Calculated properties

| Formula | Space group | System | Method | Result |
|---|---|---|---|---|
| Sr<sub>2</sub>Ca<sub>6</sub>Mn<sub>7</sub>TiO<sub>24</sub> | P1 | - | r2SCAN+U shifted to the HSE06 gap | zero-frequency electronic refractive index 2.58; electronic part of the relative permittivity (ε<sub>el</sub>) 6.66; refractive index at 589 nm 3.06; long-wavelength Δn 0.046; refractive-index anisotropy at 589 nm 0.239; direct absorption onset at α = 1 μm⁻¹ 2.10 eV |
| BaLaZrN<sub>3</sub> | P2<sub>1</sub>/m | T/K = 300 | r2SCAN | median free path ℓ of the phonons that carry heat 23 nm; thermal-conductivity-weighted median phonon group velocity 2.5 km/s; median lifetime of heat-carrying phonons 7.9 ps |
| TaOCl<sub>2</sub> | C2/m | - | HSE06 | theoretical minimum direct band gap 1.90 eV; theoretical band gap with SOC 1.79 eV |
| Mg(0001) (P6<sub>3</sub>/mmc) grown on Zr(0001) (P6<sub>3</sub>/mmc) | - | - | r2SCAN+rVV10 | work per unit area to separate the interface into two free surfaces 2.26 J/m^2; smallest cross-interface atomic separation 2.96 angstrom; contact potential difference Φ(Mg) − Φ(Zr) -0.54 eV |
| Pt<sub>9</sub>AgIn<sub>2</sub> | P4/mmm | - | r2SCAN | density of states at the Fermi energy including spin-orbit interaction 0.92 per eV per atom |
| C<sub>4</sub>HN<sub>5</sub> | P2<sub>1</sub>/c | - | r2SCAN+rVV10 | main component V<sub>zz</sub> of the EFG tensor at H 3.00 ×10²¹ V/m²; EFG asymmetry parameter η at the H site 0.13; unsigned quadrupole coupling constant (QCC) of H 0.207 MHz; position of the highest-frequency peak in the hydrogen NQR spectrum 0.162 MHz |
| La<sub>3</sub>Ag<sub>2</sub>Al<sub>4</sub> | - | (001) thin film, ca. 8 Å thick, in the ordered crystal's own setting, outermost Al sites occupied by In | PBEsol | theoretical band gap E<sub>g</sub> 0.00 eV |
| Nb<sub>2</sub>Pd<sub>3</sub>Se<sub>8</sub> | Pbam | F substituting for Se, Wyckoff site 4h, x = 0.07, y = 0.38, z = 0.5, growth conditions giving the lowest defect formation energy | r2SCAN with HSE06 band edges | E<sub>f</sub>(q = +1, E<sub>F</sub> = E<sub>VBM</sub>) 0.85 eV; E<sub>f</sub>(q = 0, E<sub>F</sub> = E<sub>VBM</sub>) 1.52 eV; E<sub>f</sub>(q = -1, E<sub>F</sub> = E<sub>VBM</sub>) 2.52 eV |
| C<sub>12</sub>H<sub>8</sub>ClN<sub>3</sub>OS | P-1 | - | r2SCAN+rVV10 | main component V<sub>zz</sub> of the EFG tensor at O 13.9 ×10²¹ V/m²; EFG asymmetry parameter η at the O site 0.09; unsigned quadrupole coupling constant (QCC) of O 8.58 MHz; position of the highest-frequency peak in the oxygen NQR spectrum 2.57 MHz; main component V<sub>zz</sub> of the EFG tensor at S 21.9 ×10²¹ V/m²; EFG asymmetry parameter η at the S site 0.42 |
| CsTlCu<sub>2</sub>I<sub>4</sub> | I222 | - | r2SCAN+rVV10 | average Cs Bader charge 0.80 e; average Tl Bader charge 0.62 e; average Cu Bader charge 0.31 e; average I Bader charge -0.51 e |
| BaSe<sub>2</sub> | C2/c | - | r2SCAN+rVV10 | highest lattice vibrational frequency 253 cm-1; ⟨ω<sub>ph</sub>⟩ 107 cm-1; Debye temperature from the mean lattice vibrational frequency 206 K; width of the widest forbidden frequency range between phonon bands 76 cm-1; zero-point energy 20.0 meV per atom; heat capacity per unit mass at constant volume and 298 K 0.246 kJ/(kg K) |
| CsK<sub>4</sub>GaO<sub>4</sub> | Pbca | - | r2SCAN | electron DOS effective mass 0.42 m_0; effective density of states in the conduction band at 300 K 6.9e+18 per cm³; energy separation to the next conduction band 0.32 eV; m<sub>h</sub>* 20 m_0; hole DOS effective mass 18 m_0; effective density of states in the valence band at 300 K 1.8e+21 per cm³ |
| Nb<sub>2</sub>Ni | Cmmm | Amm2 configuration | r2SCAN | mean density of states in a window of roughly ±0.4 eV centred on E<sub>F</sub> 1.044 states/eV per atom; total energy with respect to the Fmmm-ordered phase 94.38 meV per atom |
| boron subarsenide (B<sub>6</sub>As) | - | - | r2SCAN | average second-order on-site IFC of B atoms 357 N/m; average second-order on-site IFC of As atoms 372 N/m |
| VPt2S5Se | P3m1 | - | TM | mean density of states in a window of roughly ±0.2 eV centred on E<sub>F</sub> 0.224 states/eV per atom; degree of spin polarisation around E<sub>F</sub> 73.54 %; maximum local spin moment 1.207 μB |
| CuPd(110) on WB(110) | - | - | r2SCAN+rVV10 | reversible work per unit area to separate the interface into two free surfaces 3.37 J/m^2; W<sub>ad</sub> (capped at 2γ_metal) 3.37 J/m^2; Young's contact angle 43 degrees; equilibrium interfacial distance d<sub>0</sub> 1.67 angstrom |